Computed values

## Ag5 Sr1 [P6/mmm, no. 191]
GGA-PBE results
unit cell volume (Z = 1): 133.9 Å³

## Tl2FeF5 [P4/mmm]
r2SCAN+U results
unit cell volume: 152.2 Å³
number of atoms in the cell: 8

## C3 Si1 [P3m1, no. 156]
RPBE results
cell volume V (Z = 1): 33.39 Å³

## Fe1 O6 Sc3 [R-3, no. 148]
GGA-PBEsol results
remark: not the ground state
unit cell volume (hexagonal axes, 60 atoms): 681.4 Å³

## Ca2CoFe2N3 [Immm]
r²SCAN results
unit-cell volume (16 atoms): 207.2 Å³

## Be2PoTe [I-42d]
HSE06+D3 results
cell volume V (16 atoms): 357.8 Å³
volume per atom: 22.36 Å³

## B1 Mg2 [R-3m, no. 166]
OFR2 results
unit-cell volume (hexagonal axes, Z = 6): 280.6 Å³

## ScCrRh14 [P4/mmm]
r²SCAN results
volume of the conventional unit cell: 223.4 Å³
number of atoms in the cell: 16

## Cs3 Rb5 Te4 [Pm, no. 6]
PET-OMAD-S (machine-learned potential) results
volume of the unit cell (12 atoms): 565.8 Å³

## Fe1 Ni1 Pd1 Pt1 [Pmmm, no. 47]
GGA-PBE results
unit cell volume (Z = 1): 54.60 Å³
volume per atom: 13.65 Å³

## Hf1 Ni1 Zn1 [P-62m, no. 189]
r²SCAN results
unit cell volume: 135.1 Å³
number of atoms in the cell: 9

## VNbN2 [P-3m1]
MACE-MPA-0 (machine-learned potential) results
volume of the conventional unit cell: 39.74 Å³
number of formula units Z: 1

## O6 P2 Pd1 [Pmna, no. 53]
r2SCAN+rVV10 results
unit cell volume (18 atoms): 233.5 Å³

## As3 B5 Ga1 Sb3 [Cm, no. 8]
MACE-MPA-0 (machine-learned potential) results
conventional cell volume (Z = 2): 420.3 Å³

## Bi4 Cl1 O4 P1 [C2/m, no. 12]
SevenNet-l3i5 (machine-learned potential) results
conventional cell volume (Z = 2): 389.6 Å³

## fluorite-type SrCl2
r2SCAN+rVV10 results
unit cell volume (Z = 4): 335.8 Å³

## Ca4Ni4Ge3 [Cmcm]
r²SCAN results
volume of the unit cell: 845.2 Å³
number of atoms in the cell: 44

## cubic ScB12
GGA-PBEsol results
unit cell volume (52 atoms): 400.3 Å³
volume per atom: 7.698 Å³

## Ga2Al2N3Sb [Cmm2]
r²SCAN results
conventional cell volume (16 atoms): 233.0 Å³

## Ag1 Rh2 Zn3 [Cmmm, no. 65]
GGA-PBEsol results
cell volume V (Z = 2): 164.1 Å³

## Mg1 N4 Si2 Zn1 [Pc, no. 7]
PET-OMat-S (machine-learned potential) results
cell volume: 171.3 Å³
number of formula units Z: 2
volume per atom: 10.71 Å³

## Cu1 Mg1 Ru1 Sn1 [F-43m, no. 216]
r2SCAN+rVV10 results
unit cell volume: 247.0 Å³
number of atoms in the cell: 16
volume per atom: 15.44 Å³

## Fe4 Ni1 Pt1 [Cmmm, no. 65]
GGA-PBEsol results
conventional cell volume: 142.4 Å³
number of atoms in the cell: 12

## Al9 Bi2 Pb1 Sb7 Te1 [R3m, no. 160]
r²SCAN results
cell volume V (hexagonal axes): 1835 Å³
number of atoms in the cell: 60
volume per atom: 30.59 Å³